First-principles data

γ-TiCu [P4/nmm], +3% shear strain between [100] and [001]; DFT (LDA); average DOS within approximately ±0.2 eV of the Fermi level 0.620 states/eV per atom; mean magnitude of the group velocity on the Fermi surface 3.817 10⁵ m/s
GeSiC [Ima2], at 4.5 GPa; r2SCAN+D3(BJ); average DOS within approximately ±0.2 eV of the Fermi level 0.350 states/eV per atom
BaPdAs [P-6m2]; DFT (LDA); average DOS within approximately ±0.2 eV of the Fermi level 0.635 states/eV per atom; mean magnitude of the group velocity on the Fermi surface 4.428 10⁵ m/s
ScSbSeTe2 [R-3m]; mBEEF; average DOS within approximately ±0.2 eV of the Fermi level 0.122 states/eV per atom
Sr2AgAl [P4/mmm]; DFT (r2SCAN) (remark: doubtful); average DOS within approximately ±0.2 eV of the Fermi level 0.716 states/eV per atom
Sr2PtAl [R3m]; optB88-vdW; average DOS within approximately ±0.2 eV of the Fermi level 0.823 states/eV per atom; mean magnitude of the group velocity on the Fermi surface 4.184 10⁵ m/s; polycrystalline shear modulus in the Voigt-Reuss-Hill approximation 7.76 GPa; E_Hill 21.34 GPa; elastic stiffness coefficient c11 52.00 GPa; elastic stiffness coefficient c12 36.70 GPa
BaTi2P2 [I4/mmm]; SOGGA11; average DOS within approximately ±0.2 eV of the Fermi level 0.924 states/eV per atom
CeRh3B [Pm-3m]; WC (remark: doubtful: the average over energy may be far from the value at the Fermi level itself, and can even change the other way); average DOS within approximately ±0.2 eV of the Fermi level 2.317 states/eV per atom
L12 Pt3Ag; WC (remark: doubtful); average DOS within approximately ±0.2 eV of the Fermi level 0.943 states/eV per atom
Cu2GeSTe2 [Imm2]; AM05; average DOS within approximately ±0.2 eV of the Fermi level 0.270 states/eV per atom
IrPd3 [Pm-3m]; WC; average DOS within approximately ±0.2 eV of the Fermi level 1.463 states/eV per atom; mean magnitude of the group velocity on the Fermi surface 3.513 10⁵ m/s
TiTaW2 [F-43m]; HISS+SOC; average DOS within approximately ±0.2 eV of the Fermi level 0.901 states/eV per atom; mean magnitude of the group velocity on the Fermi surface 5.560 10⁵ m/s